Computed values

formula; symmetry; method; volume [Å³ per atom]
MnPd5Al2; I4/mmm, #139; DFT-r2SCAN; 14.5